Simulation summary

HfP₂Se₆ (No. 43) by r²SCAN+rVV10 => energy above the convex hull 0.0 meV/atom, cohesive energy E_c 3.90 eV/atom, density 4.54 g/cm³, spin-orbit-corrected formation energy per atom -0.570 eV/atom
Cs₂Sb₂Al₂O₇ (No. 164), (101̄1) facet, t_film = 8.7 Å by hybrid DFT (HSE06) => mean NN distance 1.962 Å, separation of the film's two opposite outermost atomic planes 7.682 Å, separation of the closest pair of atoms 1.649 Å
Y₀.₇₅Sc₀.₂₅Al₃ (No. 221), randomly substituted solid solution by DFT (r2SCAN) => energy of mixing 6.4 meV/atom, regular-solution coefficient of the mixing energy 0.136 eV per shared site, density 3.54 g/cm³, relative volume deviation from Vegard's law 0.1 %
FeAl₃ (iron trialuminide) (No. 136), aluminum-site germanium, crystallographic position 8j, x/a = 0.34, y/b = 0.34, z/c = 0.26 by r²SCAN with HSE06 band edges (remark: further charges may be stable) => (0/1+) defect level above the top of the valence band 0.65 eV, (0/1+) defect level below the bottom of the conduction band 0.01 eV